First-principles data

formula	symmetry	method	result
KNa2LaBr6	R3	r²SCAN+rVV10 shifted to the HSE06 gap	static index of refraction (electronic only) 1.69; electronic contribution to the dielectric constant 2.85; refractive index n (λ = 589 nm) 1.72; zero-frequency electronic birefringence Δn(0) 0.004; optical birefringence at 589 nm 0.004; Abbe value 37
K3AcSb2O6	P-3m1	r²SCAN shifted to the HSE06 gap	static index of refraction (electronic only) 1.83; electronic contribution to the dielectric constant 3.34; refractive index n (λ = 589 nm) 1.88; zero-frequency electronic birefringence Δn(0) 0.068; optical birefringence at 589 nm 0.086; Abbe value 22
BaCrTeO6	C2	r²SCAN shifted to the HSE06 gap	static index of refraction (electronic only) 1.92; electronic contribution to the dielectric constant 3.68; refractive index n (λ = 589 nm) 1.97; zero-frequency electronic birefringence Δn(0) 0.133; optical birefringence at 589 nm 0.160; Abbe value 20
InCrF6	C2/m	r²SCAN+U+rVV10 shifted to the HSE06 gap	static index of refraction (electronic only) 1.55; electronic contribution to the dielectric constant 2.39; refractive index n (λ = 589 nm) 1.56; zero-frequency electronic birefringence Δn(0) 0.081; optical birefringence at 589 nm 0.085; Abbe value 64
RbBa2OsO5	Immm	r²SCAN shifted to the HSE06 gap	static index of refraction (electronic only) 2.19; electronic contribution to the dielectric constant 4.78; refractive index n (λ = 589 nm) 2.39; zero-frequency electronic birefringence Δn(0) 0.328; optical birefringence at 589 nm 0.651; direct optical absorption onset E_onset at 1 μm⁻¹ 2.61 eV
SrV6O11	Cc	r²SCAN+U shifted to the HSE06 gap	static index of refraction (electronic only) 2.70; electronic contribution to the dielectric constant 7.27; refractive index n (λ = 589 nm) 2.79; zero-frequency electronic birefringence Δn(0) 0.274; optical birefringence at 589 nm 0.922; direct optical absorption onset E_onset at 1 μm⁻¹ 1.50 eV
SbPO4	Cmcm	r²SCAN shifted to the HSE06 gap	static index of refraction (electronic only) 1.90; electronic contribution to the dielectric constant 3.60; refractive index n (λ = 589 nm) 1.94; zero-frequency electronic birefringence Δn(0) 0.073; optical birefringence at 589 nm 0.088; Abbe value 30
TlSrLaBr6	P-31c	r²SCAN shifted to the HSE06 gap + SOC	static index of refraction (electronic only) 1.81; electronic contribution to the dielectric constant 3.26; refractive index n (λ = 589 nm) 1.85; zero-frequency electronic birefringence Δn(0) 0.029; optical birefringence at 589 nm 0.031; Abbe value 27
C14H10Hg2S2	P-1	r²SCAN+rVV10 shifted to the HSE06 gap	static index of refraction (electronic only) 2.16; electronic contribution to the dielectric constant 4.66; refractive index n (λ = 589 nm) 2.49; zero-frequency electronic birefringence Δn(0) 0.988; optical birefringence at 589 nm 1.642; direct optical absorption onset E_onset at 1 μm⁻¹ 2.43 eV
Ce(CN2)Br	P2_1/m	r²SCAN shifted to the HSE06 gap	static index of refraction (electronic only) 1.99; electronic contribution to the dielectric constant 3.96; refractive index n (λ = 589 nm) 2.02; zero-frequency electronic birefringence Δn(0) 0.343; optical birefringence at 589 nm 0.364; Abbe value 44
Ca2LaMoO6	P2_1/c	r²SCAN+U shifted to the HSE06 gap	static index of refraction (electronic only) 2.16; electronic contribution to the dielectric constant 4.68; refractive index n (λ = 589 nm) 2.04; zero-frequency electronic birefringence Δn(0) 0.090; optical birefringence at 589 nm 0.340; direct optical absorption onset E_onset at 1 μm⁻¹ 1.91 eV
NaY2BiO6	R3	r²SCAN shifted to the HSE06 gap	static index of refraction (electronic only) 1.96; electronic contribution to the dielectric constant 3.85; refractive index n (λ = 589 nm) 2.03; zero-frequency electronic birefringence Δn(0) 0.036; optical birefringence at 589 nm 0.038; Abbe value 19